Computed values

compound, symmetry, method, volume [Å³ per atom]
Ba₆Pt₅Te₁₆ (barium platinum telluride), C2/m, DFT-r2SCAN, 34.9
Fr₂PbS₂ (francium lead sulfide), P2₁/c, r2SCAN+rVV10, 39.3